DFT results

r²SCAN+rVV10 gives C10H9F3N2O (space group P21) an electric field gradient V$_{zz}$ at O of 16.0 ×10²¹ V/m², an O-site field-gradient asymmetry parameter of 0.95, a magnitude of the O quadrupole coupling constant of 9.90 MHz and a highest nuclear quadrupole resonance frequency of oxygen of 2.64 MHz.
r²SCAN+rVV10 gives C$_7$H$_4$CuNS$_2$ (space group I$\bar{4}$, no. 82) a convex hull distance ΔE$_{hull}$ of 215 meV atom⁻¹, a cohesive energy E$_c$ of 5.19 eV per atom and a ρ$_{calc}$ of 2.05 g/cc.